| Compound | Symmetry | Method | Real part of the dielectric constant at a wavelength of 633 nm | Imaginary part of the dielectric function at 633 nm |
|---|---|---|---|---|
| TaBaSe₃ | P6₃/mmc | r²SCAN+rVV10 | 8.7 | 8.0 |
| Bi₂CaSb | P4/mmm | r²SCAN+rVV10 | -24 | 19 |
| Ga₁₂ScY₃ | P4/mmm | r2SCAN | -13 | 35 |
| NiHg4 | Im-3m | r2SCAN | -6.9 | 19 |